Computed values

We ran r2SCAN+U on Ca2MnVO7 (space group #8) and found that its conventional cell volume (Z = 2) is 319.4 Å³.
We ran BEEF-vdW on Ta2WB2 (space group #127) and found that its conventional cell volume (10 atoms) is 123.3 Å³ and its volume per atom is 12.33 Å³.
When Sn3CdS4 (space group #215) is calculated with r2SCAN+rVV10, the conventional cell volume is 250.9 Å³, the number of formula units Z is 1 and the volume per atom is 31.36 Å³.
We ran r²SCAN on LaRh3B2 (space group #12) and found that its conventional cell volume (24 atoms) is 347.0 Å³ and its volume per atom is 14.46 Å³.
When PAsO4 (space group Pnma) is calculated with r2SCAN+rVV10, the conventional cell volume is 297.4 Å³, the number of atoms in the cell is 24 and the volume per atom is 12.39 Å³.
When InNbF5 (space group Imma) is calculated with PBEsol, the conventional cell volume (28 atoms) is 518.7 Å³.
We ran r²SCAN on MgAl2GeN4 (space group #121) and found that its conventional cell volume (Z = 2) is 176.6 Å³ and its volume per atom is 11.04 Å³.
When 2H-LiTaSe2 (space group P63/mmc) is calculated with HSE06, the conventional cell volume is 142.2 Å³ and the number of atoms in the cell is 8.
We ran SevenNet-0 (machine-learned potential) on μ-Nb7Ni6 and found that its conventional cell volume (hexagonal axes, 39 atoms) is 574.0 Å³.
When InGa2Te3 (space group #12) is calculated with r2SCAN+rVV10, the conventional cell volume is 787.9 Å³, the number of atoms in the cell is 24 and the volume per atom is 32.83 Å³.
When Zn4S3Se (space group #115) is calculated with HSE06, the conventional cell volume is 165.8 Å³ and the number of atoms in the cell is 8.
We ran PBE on NaYBr4 (space group #10) and found that its conventional cell volume (Z = 3) is 859.0 Å³.
When BaLa3W8Si8C4 (space group #123) is calculated with r²SCAN, the conventional cell volume is 399.1 Å³ and the number of formula units Z is 1.
When La2Fe8Ni9 (space group R-3m) is calculated with r²SCAN, the conventional cell volume (hexagonal axes) is 780.9 Å³ and the number of formula units Z is 3.
We ran r²SCAN on WMnFeAl (space group F-43m) and found that its conventional cell volume (16 atoms) is 197.1 Å³ and its volume per atom is 12.32 Å³.
We ran r2SCAN+rVV10 on RbCu2TaTe4 (space group #40) and found that its conventional cell volume is 987.2 Å³ and its number of formula units Z is 4.
We ran PBEsol on KU2Se6 (space group Immm) and found that its conventional cell volume (Z = 2) is 463.8 Å³.
When TaFe (space group #65) is calculated with PET-OMat-S (machine-learned potential), the conventional cell volume is 58.11 Å³ and the number of formula units Z is 2.
When ZrMn6GaPb5 (space group P-6m2) is calculated with HSE06 (remark: not the ground state), the conventional cell volume is 278.7 Å³ and the number of formula units Z is 1.
We ran r2SCAN+U on CsCoO2 (space group #63) and found that its conventional cell volume (16 atoms) is 355.4 Å³.
When Hg5ZnS2Te4 (space group #156) is calculated with r²SCAN, the conventional cell volume is 373.3 Å³ and the number of formula units Z is 1.
We ran rigid-ion Morse (force field) on Zn2TiSnO6 (space group #146) and found that its conventional cell volume (hexagonal axes, Z = 3) is 316.8 Å³.
We ran r²SCAN on CsRh2As2 (space group #139) and found that its conventional cell volume (Z = 2) is 240.1 Å³.
We ran r2SCAN+SOC on AuGa2AlSb4 (space group C2/m) and found that its conventional cell volume is 384.8 Å³ and its number of atoms in the cell is 16.
We ran r²SCAN on Ba2ZnWO6 (space group #225) and found that its conventional cell volume (Z = 4) is 539.0 Å³.
When CaScTaIr2 (space group I-4m2) is calculated with r²SCAN, the conventional cell volume is 209.1 Å³, the number of atoms in the cell is 10 and the volume per atom is 20.91 Å³.
We ran r2SCAN+rVV10 on SnO (space group #198) and found that its conventional cell volume is 141.4 Å³ and its number of atoms in the cell is 8.
We ran r2SCAN+U on Ag2CrH2F8 (space group #12) and found that its conventional cell volume (Z = 2) is 298.5 Å³.
When PdAgAu6 (space group #38) is calculated with r²SCAN, the conventional cell volume is 274.6 Å³ and the number of formula units Z is 2.
We ran r2SCAN+rVV10 on AgGaTe2 (space group I-42d) and found that its conventional cell volume is 483.4 Å³ and its number of formula units Z is 4.
We ran HISS on Ni2AlSi2 (space group #164) and found that its conventional cell volume (Z = 1) is 61.41 Å³.
When half-Heusler ZrIrAs (space group F-43m) is calculated with HSE12s, the conventional cell volume is 224.8 Å³ and the number of atoms in the cell is 12.